Calculated properties

Formula & Symmetry & Method & Result \\
\hline
samarium disulfide & P21/c, no. 14 & r²SCAN+rVV10 & unit-cell volume (12 atoms) 252.2 Å³ \\
SrHfCd4Sb4 & P2/m, no. 10 & GGA-PBEsol & unit-cell volume 262.9 Å³; number of formula units Z 1; volume per atom 26.29 Å³ \\
β-Ga2Se3 & Cc & r²SCAN+rVV10 & unit-cell volume (Z = 4) 492.4 Å³; volume per atom 24.62 Å³ \\
Na2LiVS4 & I-42m, no. 121 & r²SCAN & unit-cell volume 325.1 Å³; number of formula units Z 2 \\